## In₂SeS (Cm, No. 8)
PBE+D3(BJ) results
unit cell volume: 881.3 Å³
number of formula units Z: 8

## KMgAs (potassium magnesium arsenide) (P4/nmm, No. 129)
DFT-LDA results
conventional cell volume (6 atoms): 151.8 Å³
volume per atom: 25.31 Å³